DFT results

compound, symmetry, functional, remark, result
C13H9NO2, "P21, monoclinic", r²SCAN+rVV10, -, energy above the convex hull 192 meV atom⁻¹; cohesive energy (E_coh) 5.42 eV atom⁻¹; mass per unit volume 1.50 g/cm3
Ag2PtF6, "P42/mnm, tetragonal", r2SCAN, -, energy above the convex hull 0.0 meV atom⁻¹; cohesive energy (E_coh) 3.31 eV atom⁻¹; mass per unit volume 6.19 g/cm3; ΔH_f (incl. SOC) -1.464 eV atom⁻¹
DyYN2, "P4/mmm, tetragonal", r2SCAN, 4f levels left out, energy above the convex hull 1 meV atom⁻¹; mass per unit volume 7.93 g/cm3
Tl2AgCrBr6, "P21/c, monoclinic", r²SCAN+U+rVV10, -, energy above the convex hull 15 meV atom⁻¹; mass per unit volume 6.14 g/cm3; ΔH_f (incl. SOC) -0.824 eV atom⁻¹
Cs2H4TeO6, "C2/c, monoclinic", r²SCAN+rVV10, -, energy above the convex hull 0.0 meV atom⁻¹; cohesive energy (E_coh) 3.73 eV atom⁻¹; mass per unit volume 4.16 g/cm3; ΔH_f (incl. SOC) -1.379 eV atom⁻¹
Gd3ScO6, "R-3, rhombohedral", r2SCAN, -, energy above the convex hull 0.0 meV atom⁻¹; cohesive energy (E_coh) 7.08 eV atom⁻¹; mass per unit volume 6.93 g/cm3
LaBi3Te6, "P21/m, monoclinic", r²SCAN+rVV10, -, energy above the convex hull 27 meV atom⁻¹; cohesive energy (E_coh) 3.34 eV atom⁻¹; mass per unit volume 7.14 g/cm3; ΔH_f (incl. SOC) -0.586 eV atom⁻¹
CsTlMn2Cl6, "C2/c, monoclinic", r²SCAN+U+rVV10, -, energy above the convex hull 107 meV atom⁻¹; mass per unit volume 3.60 g/cm3; ΔH_f (incl. SOC) -1.607 eV atom⁻¹